ScTaPd6 (P4/mmm) by r²SCAN → mean atoms-in-molecules (AIM) basin volume for Sc 9.9 Å³, mean atoms-in-molecules (AIM) basin volume for Ta 12.9 Å³, mean atoms-in-molecules (AIM) basin volume for Pd 16.7 Å³
ScBe2B (Cmcm) by r²SCAN → volumetric mass density 2.83 g/cm³, decomposition energy ΔEd (compound minus competing phases) 112 meV per atom, cohesive energy Ec 4.81 eV/atom, total density of states (TDOS) at EF 0.34 per eV per atom
In2Al4P5As (P3m1) by r²SCAN → formation energy from the elements -0.58 eV/atom
BaBi2O4 (C2/m), at 300 K by r2SCAN+rVV10 → intragranular κ_lat along the a axis (grain size 100 nm) 0.68 W/m·K, grain-interior phonon thermal conductivity parallel to b at 100 nm grain size 4.3 W/m·K, lattice contribution to the thermal conductivity along c within one grain of size 100 nm 1.0 W/m·K
MgPd2PtO6 (Cmmm), holes by r2SCAN with spin–orbit coupling (remark: The undoped crystal's own electrons and holes change the coefficient by 10 μV/K or more up to 10²⁰ per cm³ at 300 K, up to 10²⁰ at 600 K and up to 10²¹ at 900 K, and the second set's often at heavier doping and lower temperature too. Those values hang on the gap, and on giving electrons and holes the same relaxation time. r2SCAN usually makes a gap too narrow. HSE06 gives these bands a gap of 0.32 eV) → Seebeck coefficient at 600 K and a carrier concentration of 1e+18 cm⁻³ 98 μV K⁻¹, Seebeck coefficient at 600 K and a carrier concentration of 1e+19 cm⁻³ 100 μV K⁻¹, Seebeck coefficient at 600 K and a carrier concentration of 1e+20 cm⁻³ 117 μV K⁻¹, Seebeck coefficient at 600 K and a carrier concentration of 1e+21 cm⁻³ 104 μV K⁻¹
KHfO(AsO4) (C2/c) by r²SCAN → energy above the convex hull 35 meV per atom, cohesive energy Ec 5.51 eV/atom, volumetric mass density 5.39 g/cm³, energy of formation including the spin-orbit interaction -2.475 eV/atom
Na(110) on NiSi2(110) by r2SCAN+rVV10 → interface separation energy 1.44 J/m2, W_adh (upper limit 2 × metal surface energy) 0.53 J/m2, wetting angle 0 degrees, separation between the metal and substrate slabs 2.23 Å
cubic BaS(100) on an orthorhombic Te2SO7(010) substrate by r2SCAN+rVV10 with HSE06 band edges → band offset VBM(BaS) − VBM(Te2SO7) 3.89 eV, band offset CBM(BaS) − CBM(Te2SO7) 2.13 eV
Li2CaUF8 (I-4) by r2SCAN+U → energy above the convex hull 4 meV per atom, volumetric mass density 4.93 g/cm³
Au2PbBi (Amm2) by r²SCAN → Bi 6s electron count per atom (filled states) 1.9, barycentre of the filled part of the Bi 6s band referenced to the Fermi energy -10.96 eV, Bi 6p electron count per atom (filled states) 3.2, barycentre of the filled part of the Bi 6p band referenced to the Fermi energy -3.20 eV
BaAg2SiTeSe3 (P1) by r2SCAN+rVV10 → shear modulus G 15.3 GPa, Young's modulus 40.3 GPa, negative ratio of transverse to axial strain 0.32, volumetric mass density 5.71 g/cm³, bulk modulus of elasticity 33.2 GPa, universal anisotropic index 0.96
LuSc3O6 (R3) by r²SCAN → volumetric mass density 5.56 g/cm³, decomposition energy ΔEd (compound minus competing phases) 43 meV per atom, cohesive energy Ec 7.16 eV/atom
lithium orthothioborate (Li3BS3) (Pnma), Li_i defect by DD-RSH-CAM (remark: further charges may be stable) → transition level ε(+/0) measured from the VBM 4.14 eV, transition level ε(+/0) measured down from the CBM 1.32 eV
Fr2HgTe2 (C2/m) by r2SCAN+rVV10 → electric field gradient Vzz at Fr 19.7 ×10²¹ V/m², Fr quadrupolar asymmetry parameter ηQ 0.31, electric field gradient Vzz at Te 52.2 ×10²¹ V/m², Te quadrupolar asymmetry parameter ηQ 0.16
L12 Pt3Ag, biaxially strained by +2.4% in the (001) plane by EAM (force field) → E_strained − E_unstrained 10.51 meV per atom, average in-plane stress (σxx + σyy)/2 (tensile > 0) 4.293 GPa
Cr3TeO8 (P63mc) by r2SCAN+U → μ_Cr 2.21 μ_B
rhombohedral alite (C3S) by HSE → phonon thermal conductivity along a at room temperature from the BTE with HSE06 force constants 2.77 W/m·K, lattice contribution to the thermal conductivity along b at room temperature (Boltzmann transport, HSE06 hybrid functional) 2.77 W/m·K, κL,c (300 K, BTE, HSE06) 2.49 W/m·K, phonon mean free path at which the normalized cumulative κL reaches 0.5 (BTE with HSE06, T = 300 K) 13.0 nm, mean lattice contribution to the thermal conductivity at room temperature with all elements monoisotopic (Boltzmann equation, HSE06) 2.68 W/m·K, fraction of the scattering of heat-carrying phonons arising from four-phonon (4ph) processes in an HSE06 Boltzmann transport calculation at room temperature 11.0 %
LaSc4Ga5 (P4/mmm) by r²SCAN → N_5d(EF) of La in states/(eV·La atom) 0.56, N_4f(EF) of La in states/(eV·La atom) 0.12, N_3d(EF) of Sc in states/(eV·Sc atom) 0.55, N_4s(EF) of Ga in states/(eV·Ga atom) 0.039, N_4p(EF) of Ga in states/(eV·Ga atom) 0.18
C9H11NO6S (P-1) by r2SCAN+rVV10 → C45 -0.8 GPa, C46 1.2 GPa, C56 -0.7 GPa
Sn2As2Te5 (P-3m1), under biaxial strain of +2% in the (0001) plane, other dimensions fixed by revPBE0 (remark: doubtful) → computed smallest direct gap 0.788 eV
ordered BaTe0.75Se0.25 (Cmmm) by r2SCAN+rVV10 → B/G 1.73, vl 3.45 km s⁻¹, transverse wave speed cT 1.97 km s⁻¹, mean sound velocity vm 2.19 km s⁻¹, Debye temperature 188 K, minimum phonon thermal conductivity 0.34 W/m·K
(H3O)2ZrF6 (C2/c) by r2SCAN+rVV10 → Zr-projected mean phonon frequency 245 cm^-1, O-projected mean phonon frequency 479 cm^-1, H-projected mean phonon frequency 1639 cm^-1, F-projected mean phonon frequency 299 cm^-1
WRhAl (P3112) by HSE → lowest q = 0 optical phonon frequency ν_opt (minus sign if imaginary) 87.10 cm^-1
KIr4Al3Sn (P4/nmm) by r2SCAN+rVV10 → volumetric mass density 10.57 g/cm³, cohesive energy Ec 5.85 eV/atom, total density of states (TDOS) at EF 0.27 per eV per atom